Simulation summary

Formula & Space group & System & Method & Remark & Result \\
\hline
Pt7SnGe2 & I4/mmm & - & r2SCAN & - & 450 nm reflectance 57 %; 550 nm reflectance 59 %; 633 nm reflectance 58 %; 650 nm reflectance 59 % \\
monoclinic Al₂GeO₄(OH)₂ & C2/c & - & r2SCAN & - & frequency of the most intense IR-active phonon 3703 cm^-1; IIR of the strongest band 1453 km/mol; infrared intensity sum 8452 km/mol; wavenumber of the highest-lying longitudinal polar phonon 3738 cm^-1 \\
monoclinic La₂ScTiO₆ & P2₁/c & - & r2SCAN+U & - & mean on-site force constant Φii of La 173 N/m; mean on-site force constant Φii of Sc 270 N/m; mean on-site force constant Φii of Ti 287 N/m; mean on-site force constant Φii of O 150 N/m \\
Sc2Te3 & Fddd & - & r2SCAN+rVV10 shifted to the HSE06 gap & - & refractive index na at 589 nm 4.67; index of refraction for b-polarized light (589 nm) 4.57; index of refraction for c-polarized light (589 nm) 4.65 \\
Pt2MoTeSe5 & Cm & - & r2SCAN & doubtful: it relaxed to a cell whose proportions differ from the given one's by over 8% & Debye temperature from elastic constants 150.3 K \\
tetragonal La₃MgAg₄ & P4/mmm & - & r2SCAN & - & Im ε_inter at ħω = 3 eV 6.8; Im ε_inter at ħω = 5 eV 4.5 \\
rhombohedral YNHCl & R3̄m & - & r2SCAN+D4 & - & sliding barrier ΔE_slide 1.09 meV/Å^2; barrier height for layer gliding (at the higher-barrier gap where there are two) 1.09 meV/Å^2 \\
Ba2SrO3 & Immm & La on Ba's site & DD-RSH-CAM & further charges may be stable & (+1/0) level relative to the valence band maximum 4.89 eV; donor ionization energy (+1/0) 0.00 eV \\
monoclinic CdSn₅S₆ & C2/m & - & BEEF-vdW & - & electron effective mass 0.21 m_0 \\
monoclinic ordered Mg₀.₇₅Zn₀.₂₅O & Cm & - & HSE06 & - & theoretical lowest direct bandgap 4.315 eV \\
monoclinic InTi₂I₆ & C2 & - & r2SCAN+U+rVV10 & - & total spin magnetic moment with spin-orbit coupling 3.01 μB per formula unit \\
V(C4O4)F·2H2O & P21/c & - & r2SCAN+U+rVV10 & - & E above hull 180 meV atom⁻¹; density ρ 2.28 g/cc \\